DFT results

With PET-OMat-S (machine-learned potential), we obtain for SiGe<sub>13</sub> (I-4m2) a frequency of the lowest Γ-point optical mode (negative values denote imaginary frequencies) of 49.06 cm-1, a direction-averaged lattice contribution to the thermal conductivity at room temperature of 30.89 W m-1 K-1, an in-plane (⊥ c) lattice thermal conductivity at room temperature of 35.91 W m-1 K-1 and an isotropic average of the lattice thermal conductivity tensor at room temperature in the absence of isotopic disorder of 33.99 W m-1 K-1.